{"formula": "Cu(C3H4O3N)2·2H2O", "sg": "P-1", "xc": "r2SCAN+rVV10", "total magnetic moment per formula unit [μB]": 1.00}
{"formula": "KFe2Se3", "sg": "Cmcm", "xc": "r2SCAN+rVV10", "magnetic moment [μB per formula unit]": 0.00}
{"formula": "Mn3FeNi4", "sg": "Cmmm", "xc": "DFT (PBE)", "remark": "another spin order may be lower", "net moment per formula unit [μB]": 16.53}
{"formula": "Bi3SbTe6", "sg": "P21/m", "xc": "r2SCAN+rVV10", "net moment [μB/formula unit]": 0.00}
{"formula": "CsThAu2Sb2", "sg": "P63/mmc", "xc": "r2SCAN meta-GGA", "total magnetic moment [μB per formula unit]": 0.00}
{"formula": "Ba3Se2O9", "sg": "P63/mmc", "xc": "r2SCAN meta-GGA", "total magnetic moment [μB per formula unit]": 0.00}
{"formula": "MnTc2VO8", "sg": "Cmcm", "xc": "r2SCAN meta-GGA", "remark": "another spin order may be lower", "total magnetic moment [μB per formula unit]": 7.97}
{"formula": "Sc7Ga2Te2", "sg": "C2/m", "xc": "DFT (PBEsol)", "net moment [μB per formula unit]": 0.00}